First-principles data

With r²SCAN, we obtain for orthorhombic SrRu2B2 (space group Fddd) a unit cell volume (40 atoms) of 606.8 Å³ and a volume per atom of 15.17 Å³.

Calculations on monoclinic PbYbBr4 (space group P2/m) with r²SCAN+rVV10 yield a unit cell volume of 199.7 Å³, a number of formula units Z of 1 and a volume per atom of 33.29 Å³.